[vdW-DF-cx] SrMgZnN2 (I4mm): unit cell volume = 159.4 Å³, number of formula units Z = 2